[r2SCAN meta-GGA] Sr4PdCu3 (No. 25): Sr-4d N(EF) per eV per Sr atom = 0.48, Pd-4d N(EF) per eV per Pd atom = 0.099, Cu-3d N(EF) per eV per Cu atom = 0.053
[r2SCAN meta-GGA] NiIrGa2 (No. 123): Ni-3d N(EF) per eV per Ni atom = 0.45, Ir-5d N(EF) per eV per Ir atom = 0.33, Ga-4s N(EF) per eV per Ga atom = 0.060, Ga-4p N(EF) per eV per Ga atom = 0.16
[r2SCAN meta-GGA] FeNi12Sn3 (No. 123): Fe-3d N(EF) per eV per Fe atom = 0.11, Ni-3d N(EF) per eV per Ni atom = 0.52, Sn-5s N(EF) per eV per Sn atom = 0.032, Sn-5p N(EF) per eV per Sn atom = 0.13
[r2SCAN meta-GGA] Nb5Si4 (No. 193): Nb-4d N(EF) per eV per Nb atom = 0.67, Si-3p N(EF) per eV per Si atom = 0.11
[r2SCAN meta-GGA] Ba6RhPtAg (No. 163): Ba-5d N(EF) per eV per Ba atom = 0.54, Rh-4d N(EF) per eV per Rh atom = 0.11, Pt-5d N(EF) per eV per Pt atom = 0.041, Ag-4d N(EF) per eV per Ag atom = 0.010
[r2SCAN meta-GGA] Sr3Pt4Sn4 (I-43m): Sr-4d N(EF) per eV per Sr atom = 0.71, Pt-5d N(EF) per eV per Pt atom = 0.29, Sn-5s N(EF) per eV per Sn atom = 0.044, Sn-5p N(EF) per eV per Sn atom = 0.68
[r2SCAN meta-GGA] SrHf2Pt2 (No. 139): Sr-4d N(EF) per eV per Sr atom = 0.61, Hf-5d N(EF) per eV per Hf atom = 0.62, Pt-5d N(EF) per eV per Pt atom = 0.12
[r²SCAN+rVV10] SnBi2Se (No. 11): Sn-5s N(EF) per eV per Sn atom = 0.012, Sn-5p N(EF) per eV per Sn atom = 0.066, Bi-6s N(EF) per eV per Bi atom = 0.020, Bi-6p N(EF) per eV per Bi atom = 0.31, Se-4p N(EF) per eV per Se atom = 0.024
[r2SCAN meta-GGA] Tb5Au2Bi (No. 140): Tb-5d N(EF) per eV per Tb atom = 0.92, Au-5d N(EF) per eV per Au atom = 0.080, Bi-6s N(EF) per eV per Bi atom = 0.018, Bi-6p N(EF) per eV per Bi atom = 0.18
[r2SCAN meta-GGA] La2RuGe3 (No. 69): La-5d N(EF) per eV per La atom = 0.60, La-4f N(EF) per eV per La atom = 0.089, Ru-4d N(EF) per eV per Ru atom = 1.17, Ge-4s N(EF) per eV per Ge atom = 0.012, Ge-4p N(EF) per eV per Ge atom = 0.37
[r2SCAN meta-GGA] TiTaMo6 (No. 123): Ti-3d N(EF) per eV per Ti atom = 0.52, Ta-5d N(EF) per eV per Ta atom = 0.29, Mo-4d N(EF) per eV per Mo atom = 0.47
[r2SCAN meta-GGA] Sr3Ga2Si4 (No. 12): Sr-4d N(EF) per eV per Sr atom = 0.078, Ga-4s N(EF) per eV per Ga atom = 0.017, Ga-4p N(EF) per eV per Ga atom = 0.028, Si-3p N(EF) per eV per Si atom = 0.13